tetragonal MoCoSr2O6; DFT (LDA) (remark: other calculations of this phase find no net moment); magnetic moment per formula unit: 3.00 μB
TiCoCu2S4 [I-42m]; DFT (r2SCAN); total magnetic moment: 0.00 μB per formula unit
Mg2PN3 [P42/mnm]; DFT (r2SCAN); net magnetic moment: 0.00 μB/formula unit
Cr4Mg2CAs [P-3m1]; DFT-PBEsol; net magnetic moment per formula unit: 0.48 μB
CuTe2Cl [P21/c]; r2SCAN+rVV10; net moment: 0.00 μB per formula unit
half-Heusler CoNbSb [F-43m]; DFT (r2SCAN); net magnetic moment: 1.0 μB per formula unit
Mn2Pd5Sb [I4/mmm]; DFT (LDA); total magnetic moment: 0.00 μB per formula unit
TiNb2Br7 [I4/mmm]; r2SCAN+D4; net magnetic moment: 0.00 μB per formula unit
BiLaTe2 [R-3m]; r2SCAN+rVV10; magnetic moment: 2.0 μB per formula unit
Hf9N4S8 [P-3m1]; OFR2; magnetic moment per formula unit: 0.00 μB
IrMgO4 [P21/c]; DFT-PBEsol; net magnetic moment: 0.00 μB per formula unit
Co2Si3 [P-3m1]; DFT (r2SCAN); net moment: 0.00 μB/formula unit